1. YCdIn (P6$_{3}$mc): r2SCAN principal component of the electric field gradient at the yttrium site -3.89 ×10²¹ V/m², asymmetry parameter of the electric field gradient at Y 0.00, principal component of the electric field gradient at the cadmium site 4.76 ×10²¹ V/m², asymmetry parameter of the electric field gradient at Cd 0.00, principal component of the electric field gradient at the indium site 5.72 ×10²¹ V/m², asymmetry parameter of the electric field gradient at In 0.00
2. Sc$_{2}$Cr$_{4}$Si$_{3}$C$_{3}$ (C2/c): r2SCAN principal component of the electric field gradient at the scandium site -0.84 ×10²¹ V/m², asymmetry parameter of the electric field gradient at Sc 0.25, magnitude of C$_{Q}$(Sc) 4.47 MHz, highest ν$_{NQR}$(Sc) 0.952 MHz
3. Rb$_{3}$Ag$_{2}$CaCl$_{9}$ (P-3m1): r2SCAN+rVV10 principal component of the electric field gradient at the silver site -0.54 ×10²¹ V/m², asymmetry parameter of the electric field gradient at Ag 0.00, principal component of the electric field gradient at the calcium site -0.60 ×10²¹ V/m², asymmetry parameter of the electric field gradient at Ca 0.00, magnitude of C$_{Q}$(Ca) 0.596 MHz, highest ν$_{NQR}$(Ca) 0.128 MHz
4. CaGa$_{2}$Al (Pnma): r2SCAN principal component of the electric field gradient at the calcium site -0.35 ×10²¹ V/m², asymmetry parameter of the electric field gradient at Ca 0.91, magnitude of C$_{Q}$(Ca) 0.344 MHz, highest ν$_{NQR}$(Ca) 0.067 MHz, principal component of the electric field gradient at the aluminum site 1.18 ×10²¹ V/m², asymmetry parameter of the electric field gradient at Al 0.46
5. Ca$_{2}$PdGa$_{5}$ (Cmcm): r2SCAN principal component of the electric field gradient at the palladium site 15.2 ×10²¹ V/m², asymmetry parameter of the electric field gradient at Pd 0.16, magnitude of C$_{Q}$(Pd) 242 MHz, highest ν$_{NQR}$(Pd) 72.2 MHz
6. K$_{2}$Na$_{2}$CeO$_{4}$ (C2/m): r2SCAN principal component of the electric field gradient at the potassium site 3.96 ×10²¹ V/m², asymmetry parameter of the electric field gradient at K 0.62, magnitude of C$_{Q}$(K) 5.78 MHz, highest ν$_{NQR}$(K) 3.07 MHz, principal component of the electric field gradient at the sodium site -1.66 ×10²¹ V/m², asymmetry parameter of the electric field gradient at Na 0.96
7. Li4AgAl (Immm): r2SCAN principal component of the electric field gradient at the lithium site 0.08 ×10²¹ V/m², asymmetry parameter of the electric field gradient at Li 0.33, magnitude of C$_{Q}$(Li) 0.076 MHz, highest ν$_{NQR}$(Li) 0.039 MHz, principal component of the electric field gradient at the silver site -7.71 ×10²¹ V/m², asymmetry parameter of the electric field gradient at Ag 0.05
8. Na$_{2}$AgRhF$_{8}$ (Cmmm): r2SCAN principal component of the electric field gradient at the rhodium site -20.8 ×10²¹ V/m², asymmetry parameter of the electric field gradient at Rh 0.24
9. Pr$_{2}$NiZrO$_{6}$ (P2$_{1}$/c): r2SCAN+U principal component of the electric field gradient at the nickel site 0.57 ×10²¹ V/m², asymmetry parameter of the electric field gradient at Ni 0.36, magnitude of C$_{Q}$(Ni) 2.22 MHz, highest ν$_{NQR}$(Ni) 1.14 MHz, principal component of the electric field gradient at the zirconium site -1.70 ×10²¹ V/m², asymmetry parameter of the electric field gradient at Zr 0.79
10. Cs2Co3ScF12 (P-1): r2SCAN+U principal component of the electric field gradient at the cesium site 1.01 ×10²¹ V/m², asymmetry parameter of the electric field gradient at Cs 0.51, magnitude of C$_{Q}$(Cs) 0.084 MHz, highest ν$_{NQR}$(Cs) 0.017 MHz, principal component of the electric field gradient at the scandium site 1.92 ×10²¹ V/m², asymmetry parameter of the electric field gradient at Sc 0.45
11. RbBa$_{4}$P$_{3}$O (I4/mcm): r2SCAN+rVV10 principal component of the electric field gradient at the rubidium site 5.37 ×10²¹ V/m², asymmetry parameter of the electric field gradient at Rb 0.00, magnitude of C$_{Q}$(Rb) 17.3 MHz, highest ν$_{NQR}$(Rb) 8.67 MHz, principal component of the electric field gradient at the barium site -6.82 ×10²¹ V/m², asymmetry parameter of the electric field gradient at Ba 0.98
12. Mg$_{2}$Ag$_{9}$Sn (P4/mmm): r2SCAN principal component of the electric field gradient at the magnesium site 0.29 ×10²¹ V/m², asymmetry parameter of the electric field gradient at Mg 0.00, magnitude of C$_{Q}$(Mg) 1.41 MHz, highest ν$_{NQR}$(Mg) 0.423 MHz